Calculated properties

With r²SCAN+rVV10 shifted to the HSE06 gap, we obtain for Cs3DyEr2Te6 in C2/m (remark: 4f levels left out) a calculated onset above band gap of 0.96 eV, an onset of direct absorption at 10 per μm of 2.94 eV, a direct absorption at 589 nm of 0.00 per μm and an efficiency of an ideal solar cell 0.5 μm thick by direct absorption of 4.1 %. With r²SCAN+rVV10, we obtain for cubic MgS(100) on a tetragonal BaMoO4(001) substrate a work of separation of 0.60 J/m², a shortest distance across of 2.07 Å and an interface dipole of 0.88 eV. Calculations on Y4AuPSe2 in P2/m with DFT-r2SCAN yield a colour CIELAB (L*) of 58, a colour CIELAB (a*) of 1, a colour CIELAB (b*) of -5 and a colour CIELAB (C*) of 5. With Stillinger-Weber (force field), we obtain for CdHg3Se4 in R3m a volume of 28.0 Å³ per atom. Calculations on LaNi8P5 in Pmmn with DFT-r2SCAN yield a plasma frequency of 2.72 eV, a rms Fermi velocity of 2.55 ×10⁵ m/s, a resistivity times mean free path of 18.3 ×10⁻¹⁶ Ω m², a lowest plasma frequency of 2.13 eV, a highest plasma frequency of 3.38 eV and a resistivity times mean free path along best axis of 12.9 ×10⁻¹⁶ Ω m². Calculations on LiVCl3 in C2/m with r²SCAN+U yield an energy above hull of 23 meV/atom and a density of 2.57 g/cm³. Calculations on Nb2Rh2In in P4/mbm with DFT-r2SCAN yield a reflectance (450 nm) of 54 %, a reflectance (550 nm) of 58 %, a reflectance (633 nm) of 58 % and a reflectance (650 nm) of 58 %. Calculations on Mg2ZnBN3 in P6_3/mmc (T = 600 K) with DFT-r2SCAN yield a median speed (heat carriers along the worst direction) of 2.7 km/s and a median lifetime (heat carriers along the worst direction) of 5.5 ps. With HSE06 with spin–orbit coupling, we obtain for the AlAs/GaAsSb (Sb content 81.25%) interface, (001) orientation, at the in-plane lattice constant of In0.375Al0.625As an electron barrier from the first layer into the second of 0.195 eV, a hole barrier from the first layer into the second of -1.26 eV, a calculated first layer's gap of 1.74 eV and a calculated second layer's gap of 0.673 eV. Calculations on Ba4AgIn in P4/mmm with DFT-r2SCAN yield a width of hyperbolic range of 0.00 eV and a mean interband ε2 from 800 to 2500 nm of 25. Calculations on Si(110)/TiSi(010) heterointerface with Ge atoms occupying Si sites (1.59×10¹⁴ atoms/cm²) with DFT-r2SCAN (remark: an idealized interface; this method failed its lab check) yield an electron barrier of 0.29 eV and a hole barrier of 0.49 eV. Calculations on La6Zn5Si in Cmmm with DFT-r2SCAN yield a field gradient Vzz (Si) of -0.43 ×10²¹ V/m² and a field gradient's asymmetry (Si) of 0.03.